Within HSE, Ag substituting for In in Mg2Pd9In (P4/mmm) (1 in 4) is found to have a substitution energy E_sub of 2.02 eV. Within r²SCAN, ordered In0.25Ga1.75O3 (P-1) is found to have an rms displacement u_rms of In along [100] at T = 298 K of 0.062 Å, a √⟨u_b²⟩ of In at 298 K of 0.065 Å, a √⟨u_c²⟩ of In at 298 K of 0.065 Å, an rms displacement u_rms of Ga along [100] at T = 298 K of 0.066 Å, a √⟨u_b²⟩ of Ga at 298 K of 0.066 Å and a √⟨u_c²⟩ of Ga at 298 K of 0.063 Å. TiNb11 (Cmmm) was studied in r²SCAN, where its imaginary part of the dielectric constant due to interband transitions at 3 eV equals 18 and its imaginary part of the dielectric constant due to interband transitions at 5 eV equals 17. HfW2TiO8 (Cmm2) was studied in r²SCAN, where its density of states within about 0.4 eV of the Fermi energy equals 0.331 states/eV per atom. VCo2Ni (R-3m) was studied in r2SCAN+SOC, where its orbital moment of Co for c-axis magnetisation equals 0.040 Bohr magnetons, its orbital moment of Ni for c-axis magnetisation equals 0.013 Bohr magnetons and its orbital moment per Co atom (M ∥ a) equals 0.040 Bohr magnetons. Cu2MnCl4 (Cmmm) was studied in r2SCAN+U, where its electron density-of-states effective mass equals 0.35 m0, its 300 K effective density of conduction-band states NC equals 5.2e+18 cm⁻³, its energy offset of the next same-spin conduction band equals 0.32 eV, its effective mass of a hole (m*h) equals 2.9 m0, its hole DOS effective mass equals 8.4 m0 and its effective density of states in the valence band at 300 K equals 6.2e+20 cm⁻³. Within SevenNet-0 (machine-learned potential), Au2In (I4/mcm) is found to have an atomic volume of 21.7 Å³ per atom. Pd7SnP2Te2 (I4/mmm) was studied in r²SCAN, where its Pd–P nearest-neighbor distance equals 2.30 Å, its Pd–Te nearest-neighbor distance equals 2.72 Å and its Pd–Sn nearest-neighbor distance equals 2.79 Å.